Simulation summary

Calculations on the Al$_{0.375}$Ga$_{0.625}$As$_{0.875}$Sb$_{0.125}$/Ge heterojunction grown on Ge(110) with HSE06 with spin–orbit coupling yield an E$_{v}$(Al$_{0.375}$Ga$_{0.625}$As$_{0.875}$Sb$_{0.125}$) - E$_{v}$(Ge) of -0.545 eV, a computed band gap E$_{g}$ of Al$_{0.375}$Ga$_{0.625}$As$_{0.875}$Sb$_{0.125}$ of 1.541 eV and a computed band gap E$_{g}$ of Ge of 0.716 eV. With r²SCAN+U, we obtain for K$_{2}$PbNiO$_{4}$ (potassium lead nickel oxide) [#5] a Curie point of 9.0 K, a molecular-field ordering temperature of 11 K, a Weiss temperature of 11 K, a magnon bandwidth of 4.9 meV, a spin-wave stiffness of 15 meV Å² and an A$_{exch}$ of 0.10 pJ/m. With r2SCAN meta-GGA, we obtain for chondrodite (Mg$_{5}$Si$_{2}$O$_{8}$F$_{2}$) a magnesium phonon band centre of 329 cm⁻¹, a silicon phonon band centre of 601 cm⁻¹, an oxygen phonon band centre of 511 cm⁻¹ and a fluorine phonon band centre of 300 cm⁻¹. Calculations on WMoSeS$_{3}$ [#156] with r²SCAN+rVV10 yield a convex hull distance ΔE$_{hull}$ of 26 meV per atom, an E$_{coh}$ of 5.26 eV atom⁻¹, a density of 6.73 g/cm^3 and an energy of formation including the spin-orbit interaction of -0.856 eV atom⁻¹. With PET-OMat-S (machine-learned potential), we obtain for intermetallic Cd$_{3}$Ga$_{2}$ [#164] a lowest zone-center optical phonon frequency (negative if imaginary) of 45.76 cm⁻¹. Calculations on Li$_{2}$MnI$_{4}$ (lithium manganese iodide) [#121] with r²SCAN+U+rVV10 yield a convex hull distance ΔE$_{hull}$ of 53 meV per atom, a density of 3.88 g/cm^3 and an energy of formation including the spin-orbit interaction of -1.075 eV atom⁻¹. Calculations on CaLaAgS$_{3}$ (calcium lanthanum silver sulfide) [#11] with r2SCAN meta-GGA (remark: doubtful) yield a hole effective mass m$_{h}$* harmonically averaged over directions of 1.103 m0. With DFT (PBEsol), we obtain for Lu$_{5}$InWO$_{12}$ (lutetium indium tungsten oxide) [#1] a compression modulus of 155 GPa.